Calculated properties

crystal & space group & case & theory & remark & result \\
\hline
Ag2In2TeSe3 & C2 & electrons & HSE06 + spin-orbit coupling & - & absolute Seebeck coefficient S(T = 900 K) at doping level N = 1e+18 cm⁻³ -346 μV/K; absolute Seebeck coefficient S(T = 900 K) at doping level N = 1e+19 cm⁻³ -170 μV/K \\
Al$_2$GeO$_7$Sr$_2$ & P2$_1$, No. 4 & negative charge carriers (e⁻) & HSE06 + spin-orbit coupling & - & absolute Seebeck coefficient S(T = 900 K) at doping level N = 1e+18 cm⁻³ -531 μV/K; absolute Seebeck coefficient S(T = 900 K) at doping level N = 1e+19 cm⁻³ -334 μV/K; absolute Seebeck coefficient S(T = 900 K) at doping level N = 1e+20 cm⁻³ -154 μV/K \\
LiH2PO4 & Pna21 & holes & HSE06 + spin-orbit coupling & - & absolute Seebeck coefficient S(T = 900 K) at doping level N = 1e+18 cm⁻³ 834 μV/K; absolute Seebeck coefficient S(T = 900 K) at doping level N = 1e+19 cm⁻³ 636 μV/K; absolute Seebeck coefficient S(T = 900 K) at doping level N = 1e+20 cm⁻³ 437 μV/K; absolute Seebeck coefficient S(T = 900 K) at doping level N = 1e+21 cm⁻³ 235 μV/K \\
Ba$_2$Ca$_2$P$_2$S & I4/mmm, No. 139 & negative charge carriers (e⁻) & r2SCAN + spin-orbit coupling & The undoped crystal's own electrons and holes change the coefficient by 10 μV/K or more up to 10¹⁸ per cm³ at 900 K, and the second set's often at heavier doping and lower temperature too. Those values hang on the gap, and on giving electrons and holes the same relaxation time. r2SCAN usually makes a gap too narrow. HSE06 gives these bands a gap of 1.13 eV & absolute Seebeck coefficient S(T = 900 K) at doping level N = 1e+18 cm⁻³ -366 μV/K; absolute Seebeck coefficient S(T = 900 K) at doping level N = 1e+19 cm⁻³ -346 μV/K; absolute Seebeck coefficient S(T = 900 K) at doping level N = 1e+20 cm⁻³ -170 μV/K \\
WO(P2O7) & Pnma & holes & r2SCAN + spin-orbit coupling & The holes are so heavy that they may hop rather than move in bands, which the calculation assumes & absolute Seebeck coefficient S(T = 900 K) at doping level N = 1e+18 cm⁻³ 796 μV/K; absolute Seebeck coefficient S(T = 900 K) at doping level N = 1e+19 cm⁻³ 598 μV/K; absolute Seebeck coefficient S(T = 900 K) at doping level N = 1e+20 cm⁻³ 400 μV/K; absolute Seebeck coefficient S(T = 900 K) at doping level N = 1e+21 cm⁻³ 201 μV/K \\
La$_2$O$_2$S$_3$Sn & Pnma, No. 62 & negative charge carriers (e⁻) & r2SCAN + spin-orbit coupling & - & absolute Seebeck coefficient S(T = 900 K) at doping level N = 1e+18 cm⁻³ -611 μV/K; absolute Seebeck coefficient S(T = 900 K) at doping level N = 1e+19 cm⁻³ -414 μV/K; absolute Seebeck coefficient S(T = 900 K) at doping level N = 1e+20 cm⁻³ -234 μV/K; absolute Seebeck coefficient S(T = 900 K) at doping level N = 1e+21 cm⁻³ -124 μV/K \\
NaPd$_3$Si$_2$ & Imm2, No. 44 & mobile holes (h⁺) & r2SCAN + spin-orbit coupling & The undoped crystal's own electrons and holes change the coefficient by 10 μV/K or more up to 10²¹ per cm³ at 300 K, up to 10²¹ at 600 K and up to 10²¹ at 900 K, and the second set's often at heavier doping and lower temperature too. Those values, of which some even have their sign reversed, hang on the overlap, and on giving electrons and holes the same relaxation time. HSE06 gives these bands no gap & absolute Seebeck coefficient S(T = 900 K) at doping level N = 1e+18 cm⁻³ -18 μV/K; absolute Seebeck coefficient S(T = 900 K) at doping level N = 1e+19 cm⁻³ -18 μV/K; absolute Seebeck coefficient S(T = 900 K) at doping level N = 1e+20 cm⁻³ -19 μV/K; absolute Seebeck coefficient S(T = 900 K) at doping level N = 1e+21 cm⁻³ -20 μV/K \\
Ba3WO6 & P-1 & holes & HSE06 + spin-orbit coupling & - & absolute Seebeck coefficient S(T = 900 K) at doping level N = 1e+18 cm⁻³ 804 μV/K; absolute Seebeck coefficient S(T = 900 K) at doping level N = 1e+19 cm⁻³ 605 μV/K; absolute Seebeck coefficient S(T = 900 K) at doping level N = 1e+20 cm⁻³ 407 μV/K; absolute Seebeck coefficient S(T = 900 K) at doping level N = 1e+21 cm⁻³ 209 μV/K \\
β-Al$_2$O$_5$Ti & - & mobile holes (h⁺) & r2SCAN + spin-orbit coupling & - & absolute Seebeck coefficient S(T = 900 K) at doping level N = 1e+18 cm⁻³ 723 μV/K; absolute Seebeck coefficient S(T = 900 K) at doping level N = 1e+19 cm⁻³ 525 μV/K; absolute Seebeck coefficient S(T = 900 K) at doping level N = 1e+20 cm⁻³ 332 μV/K; absolute Seebeck coefficient S(T = 900 K) at doping level N = 1e+21 cm⁻³ 171 μV/K \\
CaNPSr$_2$ & P4/mmm, No. 123 & negative charge carriers (e⁻) & HSE06 + spin-orbit coupling & - & absolute Seebeck coefficient S(T = 900 K) at doping level N = 1e+18 cm⁻³ -477 μV/K; absolute Seebeck coefficient S(T = 900 K) at doping level N = 1e+19 cm⁻³ -286 μV/K; absolute Seebeck coefficient S(T = 900 K) at doping level N = 1e+20 cm⁻³ -135 μV/K \\
Bi2TeO6 & Cmce & electrons & HSE06 + spin-orbit coupling & - & absolute Seebeck coefficient S(T = 900 K) at doping level N = 1e+18 cm⁻³ -538 μV/K; absolute Seebeck coefficient S(T = 900 K) at doping level N = 1e+19 cm⁻³ -341 μV/K; absolute Seebeck coefficient S(T = 900 K) at doping level N = 1e+20 cm⁻³ -164 μV/K; absolute Seebeck coefficient S(T = 900 K) at doping level N = 1e+21 cm⁻³ -69 μV/K \\
beta-CdO$_4$U & - & negative charge carriers (e⁻) & r2SCAN + spin-orbit coupling & The electrons are so heavy that they may hop rather than move in bands, which the calculation assumes & absolute Seebeck coefficient S(T = 900 K) at doping level N = 1e+18 cm⁻³ -843 μV/K; absolute Seebeck coefficient S(T = 900 K) at doping level N = 1e+19 cm⁻³ -646 μV/K; absolute Seebeck coefficient S(T = 900 K) at doping level N = 1e+20 cm⁻³ -447 μV/K; absolute Seebeck coefficient S(T = 900 K) at doping level N = 1e+21 cm⁻³ -246 μV/K \\